- LaAu₇O₁₂ (Im3̄), on the lattice of LaCu7O12: DFT-HSE06 calculated bandgap energy 0.00 eV
- KBa₄Sb₃O (I4/mcm): DFT-HSE06 calculated bandgap energy 1.64 eV